Simulation summary

Crystal & Symmetry & Case & Method & Remark & Result & observed \\
\hline
YbHg$_{2}$P$_{2}$ & P$\bar{3}$m1 & - & hybrid DFT (HSE06) & - & bulk modulus 59 GPa & - \\
ferroelectric orthorhombic ZrO$_{2}$(110)/1:2 ordered perovskite Ba$_{3}$MgNb$_{2}$O$_{9}$(11$\bar{2}$0) & - & - & r2SCAN+rVV10 & - & work of separation 1.89 J/m²; shortest distance across 1.99 Å; interface dipole -0.286 eV & - \\
Li$_{2}$CaSnF$_{8}$ & I$\bar{4}$ & - & DFT (r2SCAN) & - & formation energy -3.26 eV/atom & - \\
Y$_{6}$PtTe$_{3}$S$_{2}$ & C2/m & - & r2SCAN+rVV10 & - & volume 25.8 Å³/atom & - \\
KInNbCl6 & P-31c & - & r2SCAN+rVV10 shifted to the HSE06 gap & - & refractive index at 589 nm (across c) 1.89; refractive index at 589 nm (along c) 1.86 & - \\
Ba$_{3}$Er$_{4}$O$_{9}$ & R32 & - & r2SCANh & - & formation energy -3.55 eV/atom & - \\
LiAcPt$_{2}$Si$_{2}$ & P$\bar{3}$m1 & - & DFT (r2SCAN) & - & field gradient Vzz (Li) 0.13 ×10²¹ V/m²; field gradient's asymmetry (Li) 0.00; quadrupole coupling size (Li) 0.127 MHz; highest NQR line (Li) 0.063 MHz; field gradient Vzz (Ac) -6.71 ×10²¹ V/m²; field gradient's asymmetry (Ac) 0.00 & - \\
Ca$_{3}$As$_{4}$ & Fdd2 & absolute temperature 300 K & r2SCAN+rVV10 & - & frequency below which heat is carried (50%) 39 cm-1; frequency below which heat is carried (90%) 83 cm-1 & - \\
PdP$_{3}$ (palladium triphosphide) & Im$\bar{3}$ & neutral Pd vacancy, Pd-rich chemical potentials & DFT (r2SCAN) & - & unrelaxed formation energy 2.74 eV; change of net moment 0.0 μB & - \\
In$_{3}$Al$_{3}$P$_{5}$As & P3m1 & - & DFT-PBEsol & - & elastic constant C13 39.66 GPa; elastic constant C33 148.9 GPa; elastic constant C44 29.24 GPa; Poisson's ratio (Hill average) 0.290; Vickers hardness (empirical estimate) 5.410 GPa; longitudinal speed of sound in a polycrystal 5.569 km/s & - \\
ScNiGa2 on AlGaN2(0001) & - & - & r2SCAN with HSE06 band edges & this method failed its lab check & electron barrier 2.05 eV; hole barrier 2.13 eV & - \\
Li$_{2}$Sc$_{2}$HfS$_{6}$ & C2/m & - & hybrid DFT (HSE06) & - & theoretical band gap 2.34 eV & - \\
TiN (titanium(III) nitride) & - & - & DFT (r2SCAN) & - & mean linear thermal expansion (100 K) 2.2 ppm/K; mean linear thermal expansion (200 K) 5.3 ppm/K; mean linear thermal expansion (300 K) 7.0 ppm/K; mean linear thermal expansion (400 K) 7.9 ppm/K; mean linear thermal expansion (500 K) 8.4 ppm/K; mean linear thermal expansion (700 K) 8.9 ppm/K & linear thermal expansion coefficient = 9.35 10⁻⁶/K (298 to 1373 K) \\
PtCuAl & P-3m1 & (11-20) surface, 4.2 Å film & rev-vdW-DF2 & doubtful & density of states within about 0.2 eV of the Fermi level 0.440 states/eV per atom & - \\
CoGeS$_{3}$ & P4$_{2}$/mnm & - & DFT (r2SCAN) & - & density 3.43 g/cm³; energy above competing phases 26 meV/atom; cohesive energy 3.93 eV/atom & - \\
CdSn$_{2}$O$_{5}$ & Cmcm & - & DFT-PBEsol & - & lowest optical phonon at the zone centre (negative if imaginary) 63.90 cm⁻¹ & - \\
Zr$_{2}$O & - & slab cut parallel to the (010) plane, thickness of about 8 Å, with substitution of the outermost Zr by Ti & hybrid DFT (HSE06) & - & theoretical band gap 0.00 eV & - \\
ScCr$_{2}$Al$_{4}$ & I4/mmm & - & DFT (r2SCAN) & - & states at the Fermi level 0.41 per eV per atom & - \\
Cd2SnGeP2Bi2 & C2 & - & PET-OMat-S (machine-learned potential) & - & bulk modulus 41 GPa & - \\
Cu$_{2}$AgZn & Cmcm & - & DFT (r2SCAN) & - & unscreened plasma energy of free electrons 8.20 eV; least unscreened plasma energy over polarisations 7.35 eV; plasmonic quality −ε1/ε2 at 633 nm 3.1; sunlight absorbed by an opaque piece 17 %; daylight through a 10 nm film 41 %; width of hyperbolic range 0.00 eV & - \\
YIrSi$_{2}$ & Immm & (001) surface, a half-occupied layer of Y termination above 2 Si & DFT (r2SCAN) & - & outer atoms move out from slab middle (Y) -0.31 Å & - \\
BaIr4Sn6 & I-42m & - & DFT (r2SCAN) & - & mean Bader basin volume (Ba) 23.8 Å³; mean Bader basin volume (Ir) 22.9 Å³; mean Bader basin volume (Sn) 21.6 Å³ & - \\
CaMg$_{2}$Ag$_{3}$ & P4/mmm & - & optPBE-vdW & - & lowest optical phonon at the zone centre (negative if imaginary) 64.17 cm⁻¹ & - \\
YScO2 & R-3m & - & DFT (r2SCAN) & - & plasmonic quality −ε1/ε2 at 633 nm 0.46; sunlight absorbed by an opaque piece 59 %; width of hyperbolic range 0.64 eV; mean interband ε2 from 800 to 2500 nm 14 & - \\
TlLaTiO$_{4}$ & P4/nmm & - & r2SCAN+rVV10 & - & volume 14.9 Å³/atom & - \\
R-3m PdCoO2(01-12) on Pm-3m BaSnO3(100) & - & - & r2SCAN+rVV10 with HSE06 band edges & this method failed a lab check: a barrier's change between two metals on one substrate & electron barrier 0.194 eV; hole barrier 2.39 eV & - \\
Ca$_{2}$Cu$_{3}$Ge$_{2}$ & C2/m & - & DFT (r2SCAN) & - & absorption of a small sphere in water (400 to 700 nm) 20 μm²/μm³; absorption of a small sphere in water (700 to 1350 nm) 5.4 μm²/μm³ & - \\
AgZrO$_{3}$ & Im$\bar{3}$ & - & DFT (r2SCAN) & - & formation energy -2.21 eV/atom & - \\
C7H11ClCuN2O & P-1 & - & hybrid DFT (HSE06) & - & theoretical least direct gap 3.88 eV & - \\
Mg$_{4}$Nb$_{2}$O$_{9}$ & P$\bar{3}$c1 & Mg self-interstitial & r2SCAN with HSE06 band edges & further charges may be stable & zero phonon line (hole capture at charge +1) 4.21 eV; relaxation energy (hole capture at charge +1) 0.40 eV; mean phonon energy (hole capture at charge +1) 76 meV; lower bound on the Huang Rhys factor (hole capture at charge +1) 5.3; classical barrier to nonradiative capture (hole capture at charge +1) 9.07 eV; emission peak if radiative (hole capture at charge +1) 3.81 eV & - \\
Cs$_{2}$BeF$_{4}$ (caesium tetrafluoroberyllate) & Pnma & - & DFT (r2SCAN) & - & bulk over shear modulus 2.18; longitudinal sound speed 3.24 km/s; transverse sound speed 1.73 km/s; mean sound speed 1.93 km/s; Debye temperature 215 K; minimum lattice thermal conductivity 0.52 W/(m K) & - \\
Fe$_{3}$Ru & P4/mmm & - & DFT (r2SCAN) & - & interband ε2 (3 eV) 25; interband ε2 (5 eV) 7.4 & - \\